Computed values

IrCoSi2 (P4/mmm) by PET-OMat-S (machine-learned potential) (remark: doubtful: it relaxed to a cell whose proportions differ from the given one's by over 8%) => volume of the conventional unit cell 48.47 Å³, number of formula units Z 1, volume per atom 12.12 Å³
TiPd2Au (Pmmn) by r2SCAN => volume of the unit cell 123.7 Å³, number of atoms in the cell 8
Sr2VPtO6 (P4/mmm) by PBE => volume of the unit cell 124.6 Å³, number of formula units Z 1, volume per atom 12.46 Å³
TiNi6In (P4/mmm) by r2SCAN => cell volume V (Z = 1) 95.80 Å³
CrWBr6 (P-31m) by r²SCAN+rVV10 => conventional cell volume 225.0 Å³, number of formula units Z 1
trifluorosilane (SiHF3) (Pnma) by r²SCAN+D4 => unit cell volume 294.2 Å³, number of atoms in the cell 20
Pd7Al (I4/mmm) by r2SCAN => volume of the conventional unit cell (16 atoms) 235.7 Å³, volume per atom 14.73 Å³
potassium dititanate (K2Ti2O5) (C2/m) by r2SCAN => cell volume V (18 atoms) 280.1 Å³
Mg5Cd3S8 (P222) by PET-OMAD-S (machine-learned potential) => unit-cell volume 373.2 Å³, number of formula units Z 1
Mg2SiGeO6 (R3) by PET-OMat-S (machine-learned potential) => unit-cell volume (hexagonal axes) 287.2 Å³, number of formula units Z 3, volume per atom 9.575 Å³
NbSi5C6 (P3m1) by PET-OMat-S (machine-learned potential) => conventional cell volume (12 atoms) 133.6 Å³
In2Ta3Se6 (P-6m2) by r²SCAN+rVV10 => cell volume (11 atoms) 247.8 Å³
Nb5GaSn2 (I4/mcm) by r2SCAN => unit cell volume 587.2 Å³, number of formula units Z 4
Cs2BaMgCl6 (Fm-3m) by r²SCAN+rVV10 => unit cell volume (Z = 4) 1290 Å³, volume per atom 32.26 Å³
tetragonal GeS2 (I-42d) by PBE+D3(BJ) => unit cell volume 274.9 Å³, number of atoms in the cell 12
AlGaPAs (Pmm2) by vdW-DF2 => cell volume V 95.96 Å³, number of formula units Z 1
YCuCdAs2 (P3m1) by r²SCAN+U => unit cell volume (5 atoms) 108.7 Å³
La23GdO31Cl8F (Cm) by r2SCAN => volume of the conventional unit cell (128 atoms) 2560 Å³
ScIn2YN4 (C2/m) by PBEsol => unit-cell volume (16 atoms) 201.7 Å³
Cs2MgBr4 (I4/mmm) by HSE06 => cell volume 526.5 Å³, number of formula units Z 2
Sr2HfZn (P4/mmm) by r2SCAN => unit-cell volume (8 atoms) 309.1 Å³, volume per atom 38.64 Å³
Ba2ZrMnO6 (Fm-3m) by PET-OMat-S (machine-learned potential) (remark: not the ground state) => unit cell volume (Z = 4) 545.1 Å³, volume per atom 13.63 Å³
scandium monogermanide (ScGe) (Cmcm) by r2SCAN => cell volume (8 atoms) 152.4 Å³
YTaN2 (P63/mmc) by LDA => volume of the unit cell (Z = 2) 92.19 Å³, volume per atom 11.52 Å³
manganese(II) telluride (MnTe) (P63/mmc) by optB88-vdW (remark: doubtful: it relaxed to a cell whose proportions differ from the given one's by over 8%) => volume of the unit cell 95.12 Å³, number of atoms in the cell 4, volume per atom 23.78 Å³
Zn3Ta2O8 (C2/c) by r²SCANh => cell volume 579.3 Å³, number of formula units Z 4
TiPtAuZn (I-4m2) by MACE-MPA-0 (machine-learned potential) (remark: doubtful: it relaxed to a cell whose proportions differ from the given one's by over 8%) => unit-cell volume 127.1 Å³, number of atoms in the cell 8, volume per atom 15.88 Å³
AgBiP2S6 (P21) by r²SCAN+rVV10 => volume of the conventional unit cell 433.8 Å³, number of atoms in the cell 20
LaAg5 (F-43m) by MACE-MPA-0 (machine-learned potential) => unit cell volume 507.2 Å³, number of atoms in the cell 24
In3NAs2 (P3m1) by PBEsol => cell volume V (Z = 2) 283.5 Å³, volume per atom 23.63 Å³
In4PAsSb2 (Cm) by TM => unit-cell volume 487.5 Å³, number of formula units Z 2, volume per atom 30.47 Å³
KIn2Bi2 (P-6m2) by r²SCAN+rVV10 => unit cell volume 187.6 Å³, number of formula units Z 1